monoclinic Co2Pt2Rh3 [Cm, No. 8] / BEEF-vdW (remark: another spin order may be lower) / magnetic moment: 4.54 μB/formula unit
Ge3N4 [P31c] / r²SCAN+rVV10 / net moment per formula unit: 0.00 μB
monoclinic Ta3NbV4O20 [Pm, No. 6] / r2SCAN / net magnetic moment: 0.00 μB/formula unit
monoclinic Mg3P8 [C2, No. 5] / r2SCAN / magnetic moment: 0.00 μB/formula unit
BiAl(BO3)2 [C2] / r2SCAN / magnetic moment: 0.00 μB/formula unit
cubic YOs4P12 [Im-3, No. 204] / r2SCAN / magnetic moment: 0.00 μB per formula unit
monoclinic Ce2YScO6 [P2_1/c, No. 14] / r2SCAN / magnetic moment: 2.0 μB/formula unit
trigonal Ir15O2 [P-3, No. 147] / r2SCAN / total spin moment per formula unit: 0.00 μB